DFT results

rhombohedral Ga$_{2}$O$_{3}$(01-12)/4H SiC(11-20) | r2SCAN+rVV10 | ideal work of separation: 3.80 J/m^2 | shortest interatomic distance across the interface: 1.67 Å | interface dipole barrier: -0.742 eV